Simulation summary

r2SCAN+rVV10 predicts that SbAsO4 (P2_1/m, No. 11) has a monolayer electron affinity of 2.59 eV, a geometric thickness of one layer (without vdW radii) of 3.28 Å, a layer-to-layer distance in the crystal of 5.29 Å and a closest atomic contact between neighboring layers of 2.89 Å.
r2SCAN+rVV10 predicts that ZnSb2O3Cl2 (Pnma) has a monolayer electron affinity of 4.39 eV, a geometric thickness of one layer (without vdW radii) of 9.40 Å, a layer-to-layer distance in the crystal of 8.49 Å and a closest atomic contact between neighboring layers of 3.05 Å.
r2SCAN+U+rVV10 gives ZnMn3O7·3H2O (R-3, No. 148) a monolayer electron affinity of 3.72 eV, a net moment μ_net of the free-standing layer of 9 μB per formula unit, a geometric thickness of one layer (without vdW radii) of 7.21 Å, a relaxation strain of the exfoliated layer of 0.0 %, a layer-to-layer distance in the crystal of 6.80 Å and a closest atomic contact between neighboring layers of 1.93 Å.
r2SCAN+rVV10 predicts that CdC10N2H8I2 (Cmmm, No. 65) has a monolayer electron affinity of 3.77 eV, a geometric thickness of one layer (without vdW radii) of 4.31 Å, a layer-to-layer distance in the crystal of 6.52 Å and a closest atomic contact between neighboring layers of 2.61 Å.
r2SCAN+rVV10 predicts that C5H8NO4Tl (P2_1, No. 4) has a monolayer electron affinity of 0.79 eV, a geometric thickness of one layer (without vdW radii) of 14.45 Å, a layer-to-layer distance in the crystal of 14.66 Å and a closest atomic contact between neighboring layers of 1.76 Å.
r2SCAN+rVV10 predicts that ZnRe2O8 (zinc perrhenate) (P-3m1, No. 164) has a monolayer electron affinity of 4.44 eV, a geometric thickness of one layer (without vdW radii) of 6.89 Å, a relaxation strain of the exfoliated layer of 0.3 %, a layer-to-layer distance in the crystal of 6.00 Å and a closest atomic contact between neighboring layers of 3.17 Å.
r2SCAN+rVV10 predicts that NiBSe3 (C2/m) has a monolayer electron affinity of 5.17 eV, a geometric thickness of one layer (without vdW radii) of 2.87 Å, a layer-to-layer distance in the crystal of 6.18 Å and a closest atomic contact between neighboring layers of 3.83 Å.
r2SCAN+rVV10 predicts that CaBi2Te4 (R-3m, No. 166) has a monolayer electron affinity of 4.11 eV, a geometric thickness of one layer (without vdW radii) of 11.22 Å, a relaxation strain of the exfoliated layer of -0.3 %, a layer-to-layer distance in the crystal of 14.23 Å and a closest atomic contact between neighboring layers of 3.96 Å.